{"formula": "Au1 Co1 Sr4", "sg": "P4/mmm", "xc": "PBEsol+DMFT", "linear specific heat coefficient γ [mJ/(mol K²)]": 4.608}
{"formula": "Al4 Co1 Ru1 Ta1 Ti1", "sg": "Pmm2", "xc": "PBEsol+DMFT", "linear specific heat coefficient γ [mJ/(mol K²)]": 13.464}